SnSiO4 [P2] by rigid-ion Morse (force field) -> unit-cell volume 288.8 Å³, number of formula units Z 3
orthorhombic MnSeO4 [Pnma] by rev-vdW-DF2 (remark: not the ground state) -> unit-cell volume 321.7 Å³, number of formula units Z 4, volume per atom 13.40 Å³
monoclinic Mg8Tl [C2/m] by r2SCAN -> unit-cell volume (Z = 4) 810.4 Å³, volume per atom 22.51 Å³
rhombohedral CaPbSe2 [R-3m] by r2SCAN+rVV10 -> unit-cell volume (hexagonal axes, Z = 6) 660.0 Å³, volume per atom 27.50 Å³